DFT results

Task: estimate the DFT-r2SCAN result for Fe3In2 (space group R-3m, rhombohedral).
Answer: net magnetic moment 7.47 μB/formula unit